First-principles data

BaRuF$_6$ (barium ruthenium fluoride) in R$\bar{3}$m, No. 166
functional: r²SCAN
electron mass m* in the basal (ab) plane: 47 m0
electron effective mass along [001]: 25 m0